Simulation summary

PtTi on amorphous HfO2
functional: r²SCAN
remark: a learned potential made the glass
work function of the parted electrode: 3.556 eV
unrelaxed work of separation: 3.464 J/m²

MnFeB (Cmcm, no. 63)
functional: r²SCAN
electrons per atom (filled shells, Mn 3d): 5.8
band centre from the Fermi level (filled shells, Mn 3d): -2.34 eV
electrons per atom (filled shells, Fe 3d): 6.7
band centre from the Fermi level (filled shells, Fe 3d): -2.39 eV
electrons per atom (filled shells, B 2p): 2.7
band centre from the Fermi level (filled shells, B 2p): -5.22 eV

antiperovskite Mn3AgN (Pm-3m, no. 221)
functional: r²SCAN
net magnetic moment: 2.19 μB per atom

MgAu3Al2 (P4/mmm, no. 123)
functional: r²SCAN
reflectance (450 nm): 81 %
reflectance (550 nm): 82 %
reflectance (633 nm): 81 %
reflectance (650 nm): 81 %

K2CaPbBr6 (P21/c)
functional: r2SCAN+rVV10
calculated least direct gap with spin-orbit coupling: 3.51 eV

amorphous zirconium aluminum tantalum oxide (Zr0.53Al0.36Ta0.11O1.875)
functional: r2SCAN+rVV10
remark: a learned potential made the glass
harmonic heat capacity (100 K): 0.170 J/(g K)
harmonic heat capacity (150 K): 0.274 J/(g K)
harmonic heat capacity (200 K): 0.360 J/(g K)
harmonic heat capacity (250 K): 0.426 J/(g K)
harmonic heat capacity (300 K): 0.476 J/(g K)
harmonic heat capacity (400 K): 0.540 J/(g K)

Cs4Y3NpSe8 (R-3m, no. 166)
functional: r2SCAN+rVV10
mean Bader charge (Cs): 0.77 e
mean Bader charge (Y): 1.98 e
mean Bader charge (Np): 1.81 e
mean Bader charge (Se): -1.35 e

Cr(BF4)F (C2/c, no. 15)
functional: r2SCAN+U
other spins edge below the valence band top: 4.81 eV
other spins edge above the conduction band bottom: 1.61 eV

CmFe3Si2 (P6/mmm, no. 191)
functional: r²SCAN
formation energy: -0.36 eV per atom

a-Se-Ge-Te (35 at.% Ge and 17 at.% Te, balance Se)
functional: r2SCAN+rVV10
remark: a learned potential made the glass; this method failed its lab check; its conductivities tend to be low
Allen-Feldman thermal conductivity (600 K): 0.154 W/(m K)

Sr2CaUN4 (P2/m, no. 10)
functional: r²SCAN
mean Bader charge (Sr): 1.43 e
mean Bader charge (Ca): 1.47 e
mean Bader charge (U): 2.44 e
mean Bader charge (N): -1.69 e

Na2MgSnSe4 (C2)
functional: r2SCAN+rVV10
energy above hull: 35 meV/atom
cohesive energy: 3.35 eV/atom
density: 4.04 g/cm³
formation energy with spin-orbit coupling: -1.054 eV/atom

C34H18O20Sr5 (P-1, no. 2)
functional: r2SCAN+rVV10
electron mass (at 2° from [110]): 3.6 m_e
electron mass (at 13° from [101]): 8.6 m_e

GaAlF6 (R-3, no. 148)
functional: r²SCAN
elastic constant (C11): 105 GPa
elastic constant (C12): -31.1 GPa
elastic constant (C13): 37.8 GPa
elastic constant (C33): 167 GPa
elastic constant (C44): 81.1 GPa
elastic constant (C14): -33.2 GPa

Zr2CO (R-3m, no. 166), +1% [0001] uniaxial strain
functional: HISS+SOC
calculated band gap: 0.00 eV

VCu2 (Immm)
functional: r²SCAN
density: 8.210 g/cm³
mean distance to the nearest neighbour: 2.455 Å
lattice constant a: 2.455 Å
lattice constant b: 3.877 Å
lattice constant c: 7.566 Å
mean distance from the Cu site to its 12 nearest neighbours: 2.574 Å

Zr6ZnN (P-1)
functional: r²SCAN
volume: 19.7 Å³ per atom

C18H24N2O4Pd (P-1, no. 2)
functional: r2SCAN+rVV10
electron density of states mass: 13 m_e
effective density of conduction states at 300 K: 1.2e+21 per cm³
distance to the next conduction band: 0.00 eV
hole density of states mass: 19 m_e
effective density of valence states at 300 K: 2.1e+21 per cm³
distance to the next valence band: 0.68 eV

TiTa2Si2C5 (P3m1, no. 156)
functional: PET-MAD-S 1.6 (machine-learned potential)
elastic constant C44: 89.62 GPa
Poisson's ratio (Hill average): 0.264
longitudinal speed of sound in a polycrystal: 7.024 km/s
transverse speed of sound in a polycrystal: 3.979 km/s
elastic Debye temperature: 569.7 K

CuCoTe4 (C2/m, no. 12)
functional: r²SCAN
reflectance (450 nm): 57 %
reflectance (550 nm): 61 %
reflectance (633 nm): 61 %
reflectance (650 nm): 61 %

SrRh3B2 (P6/mmm)
functional: r²SCAN
elastic constant (C11): 344 GPa
elastic constant (C12): 134 GPa
elastic constant (C13): 105 GPa
elastic constant (C33): 399 GPa
elastic constant (C44): 94.4 GPa

LuBi(BO3)2 (R-3, no. 148), F on the O site (F_O), defect formation energy minimized over growth conditions
functional: r2SCAN with HSE06 band edges
remark: further charges may be stable
formation energy with Fermi level at valence band top (charge +1): -1.12 eV

MnB (Cmcm), (001) surface, 8.8 Å film
functional: PBEsol
work function: 4.63 eV

γ-TeO2
functional: r²SCAN
nearest neighbours (Te–O): 1.86 Å

Ti4C2SbP (P-6m2), neutral P vacancy, 32-atom cell
functional: LDA
density of states within about 0.4 eV of the Fermi level: 0.564 states/eV per atom

ZrGa (I4_1/amd, no. 141)
functional: r²SCAN
calculated band gap: 0.00 eV

Rh2Si (Pnma, no. 62), Sn on the Si site (Sn_Si), site fraction 1/8
functional: HSE06
substitution energy: 1.73 eV

alpha-Ce2S3, temperature: 300 K
functional: r²SCAN
cubic forces at classical thermal displacements percent of harmonic: 16
four phonon percent of heat carrying phonons scattering: 6
tunnelling percent of conductivity: 9

Li2Mg2US6 (C2/m, no. 12)
functional: r²SCAN
calculated band gap: 0.99 eV

V2MnPd6 (C2/m)
functional: r²SCAN
plasma frequency: 2.94 eV
rms Fermi velocity: 2.30 ×10⁵ m/s
resistivity times mean free path: 16.3 ×10⁻¹⁶ Ω m²
lowest plasma frequency: 2.72 eV
highest plasma frequency: 3.18 eV
resistivity times mean free path along best axis: 14.6 ×10⁻¹⁶ Ω m²

TaMnRh6 (P4/mmm, no. 123)
functional: r²SCAN
nearest neighbours (Mn–Rh): 2.71 Å
nearest neighbours (Rh–Rh): 2.71 Å
nearest neighbours (Ta–Rh): 2.72 Å

Dy3Os (Pnma)
functional: r²SCAN
reflectance (450 nm): 53 %
reflectance (550 nm): 53 %
reflectance (633 nm): 52 %
reflectance (650 nm): 52 %